Computed values

Within DFT-LDA, cubic BaFeO3 is found to have a unit cell volume of 57.37 Å³ and a number of formula units Z of 1.